Calculated properties

| Formula | Space group | Theory | Result |
|---|---|---|---|
| CaGe(PO4)2 | C2/m, monoclinic | r2SCAN meta-GGA | ⟨q_Bader⟩(Ca) 1.70 e; ⟨q_Bader⟩(Ge) 2.69 e; ⟨q_Bader⟩(P) 3.89 e; ⟨q_Bader⟩(O) -1.52 e |
| Ag14AlSn | Amm2 | r2SCAN meta-GGA | ⟨q_Bader⟩(Ag) -0.07 e; ⟨q_Bader⟩(Al) 0.87 e; ⟨q_Bader⟩(Sn) 0.10 e |
| Ti3CrB4 | Pm, monoclinic | r2SCAN meta-GGA | ⟨q_Bader⟩(Ti) 1.39 e; ⟨q_Bader⟩(Cr) 0.62 e; ⟨q_Bader⟩(B) -1.20 e |
| Sc2MnAlC | P4/mmm, tetragonal | r2SCAN meta-GGA | ⟨q_Bader⟩(Sc) 1.53 e; ⟨q_Bader⟩(Mn) 0.32 e; ⟨q_Bader⟩(Al) -1.33 e; ⟨q_Bader⟩(C) -2.05 e |